Within PET-MAD-S 1.6 (machine-learned potential), CoAuTe2 (P63/mmc) is found to have a lowest optical phonon frequency at Γ (imaginary shown as negative) of 14.72 cm⁻¹.

Within DFT-HSE06, TiAl2MgO6 (R3) is found to have a lowest optical phonon frequency at Γ (imaginary shown as negative) of 248.0 cm⁻¹.

YPd (Cmcm) was studied in DFT-HSE06, where its lowest optical phonon frequency at Γ (imaginary shown as negative) equals 91.11 cm⁻¹.

alpha-PbO (P4/nmm) (+0.8% uniaxial strain along [100]) was studied in DFT (LDA), where its lowest optical phonon frequency at Γ (imaginary shown as negative) equals 90.76 cm⁻¹.

BaCu2HfS4 (I222) was studied in DFT-PBEsol, where its lowest optical phonon frequency at Γ (imaginary shown as negative) equals -29.28 cm⁻¹, its one-third of the trace of the high-frequency dielectric tensor equals 7.238 and its orientationally averaged refractive index in the long-wavelength limit equals 2.690.

MoReS3Te (P3m1) was studied in r²SCAN+D3(BJ), where its lowest optical phonon frequency at Γ (imaginary shown as negative) equals 25.77 cm⁻¹.

LiNa2AsSe4 (I-4) was studied in PET-OMat-S (machine-learned potential), where its lowest optical phonon frequency at Γ (imaginary shown as negative) equals 31.83 cm⁻¹.

Within DFT-r2SCAN, WMnB (P4/mbm) (remark: doubtful) is found to have a lowest optical phonon frequency at Γ (imaginary shown as negative) of 136.8 cm⁻¹.

Within DFT-HSE06, Ag2BaAs2 (I4/mmm) is found to have a lowest optical phonon frequency at Γ (imaginary shown as negative) of -36.75 cm⁻¹.

La6Sb3Se2S (C2/m) (+3% uniaxial strain along [010], other dimensions held) was studied in DFT-r2SCAN, where its lowest optical phonon frequency at Γ (imaginary shown as negative) equals 53.00 cm⁻¹.

Within Stillinger-Weber (force field), Cd5S4Se (R3m) (at 6 GPa) is found to have a lowest optical phonon frequency at Γ (imaginary shown as negative) of 51.45 cm⁻¹.

Within PET-OMAD-S (machine-learned potential), Pb7STe6 (R-3m) is found to have a lowest optical phonon frequency at Γ (imaginary shown as negative) of 22.91 cm⁻¹.

Within DFT (LDA), AgLiNaSb (F-43m) is found to have a lowest optical phonon frequency at Γ (imaginary shown as negative) of 107.7 cm⁻¹.

Within DFT-r2SCAN, Zn4Ni3Hf (I4/mmm) is found to have a lowest optical phonon frequency at Γ (imaginary shown as negative) of -45.77 cm⁻¹.

Within DFT-r2SCAN, B2 AlPt is found to have a lowest optical phonon frequency at Γ (imaginary shown as negative) of 221.6 cm⁻¹.

AgNi2Sc3 (P4/mmm) was studied in DFT-PBEsol, where its lowest optical phonon frequency at Γ (imaginary shown as negative) equals 80.79 cm⁻¹.

Within DFT-r2SCAN, Zn2ScNO2 (Cmc21) (on the lattice of Zn2GaNO2) is found to have a lowest optical phonon frequency at Γ (imaginary shown as negative) of 102.0 cm⁻¹.

Ga3Al2As3P2 (Cm) (+2.25% shear strain between [001] and [010]) was studied in MACE-MPA-0 (machine-learned potential), where its lowest optical phonon frequency at Γ (imaginary shown as negative) equals 70.96 cm⁻¹.

SnZn2 (Fm-3m) was studied in WC, where its lowest optical phonon frequency at Γ (imaginary shown as negative) equals 114.7 cm⁻¹.

Cd3SeTe2 (Pmm2) was studied in DFT-r2SCAN, where its lowest optical phonon frequency at Γ (imaginary shown as negative) equals 26.34 cm⁻¹, its average lattice thermal conductivity at 300 K equals 3.907 W/m·K and its direction-averaged lattice contribution to the thermal conductivity at 300 K with every element isotopically pure equals 3.944 W/m·K.

In2Ru (Fddd) (at 3 GPa) was studied in DFT-PBEsol, where its lowest optical phonon frequency at Γ (imaginary shown as negative) equals 49.18 cm⁻¹.

fluorite-type CoSi2 (Fm-3m) (+6.75% shear strain between [110] and [001]) was studied in DFT-PBEsol, where its lowest optical phonon frequency at Γ (imaginary shown as negative) equals 321.6 cm⁻¹.

Within optB88-vdW, B2BrI5 (Pm) (at 4 GPa) is found to have a lowest optical phonon frequency at Γ (imaginary shown as negative) of 49.92 cm⁻¹.

Within GFN1-xTB (tight binding), Sn4Ge7Si (P3m1) is found to have a lowest optical phonon frequency at Γ (imaginary shown as negative) of 17.56 cm⁻¹.

Within DFT-r2SCAN, Ga3AuCa2 (Cm) (-2.4% uniaxial strain along [001], other dimensions held) is found to have a lowest optical phonon frequency at Γ (imaginary shown as negative) of 72.26 cm⁻¹.

Within DFT-PBEsol, SnPb5S5Se (P3m1) is found to have a lowest optical phonon frequency at Γ (imaginary shown as negative) of 29.75 cm⁻¹.

Cu4PdLa (Cmmm) was studied in DFT-r2SCAN, where its lowest optical phonon frequency at Γ (imaginary shown as negative) equals 56.08 cm⁻¹.

Ca4SbBr5 (C2/m) was studied in DFT-PBEsol, where its lowest optical phonon frequency at Γ (imaginary shown as negative) equals 38.01 cm⁻¹.

Mo2NbW6Ta3 (Immm) was studied in DFT-PBEsol, where its lowest optical phonon frequency at Γ (imaginary shown as negative) equals 129.0 cm⁻¹.

Within DFT-PBEsol, Cu4RhMo (F-43m) is found to have a lowest optical phonon frequency at Γ (imaginary shown as negative) of 93.88 cm⁻¹, an electron-phonon mass enhancement parameter λ of 0.816 and an electron MFP at 300 K of 1.718 nm.

L10 FeNi (+1.2% shear strain between [001] and [100]) was studied in DFT-PBEsol, where its lowest optical phonon frequency at Γ (imaginary shown as negative) equals 211.9 cm⁻¹.

Cd5Mg3S8 (R3m) was studied in DFT-r2SCAN, where its lowest optical phonon frequency at Γ (imaginary shown as negative) equals 22.53 cm⁻¹, its average lattice thermal conductivity at 300 K equals 9.466 W/m·K, its κ_ph(300 K) perpendicular to the c axis equals 10.86 W/m·K and its direction-averaged lattice contribution to the thermal conductivity at 300 K with every element isotopically pure equals 9.787 W/m·K.